Simulation summary

At the DFT-PBEsol level, cubic InPd (space group Pm-3m, cubic) (wavelength: 633, thickness: 10) shows a b* color value (+ yellow, − blue) of 2, a CIELAB chroma C*ab of 3, a flat-surface absorptance averaged over the solar spectrum of 32 %, a visible light transmission (VLT) at 10 nm film thickness of 41 %, a width of the photon-energy range with indefinite permittivity of 0.00 eV and a ΔR between polarizations at 633 nm of 0 points.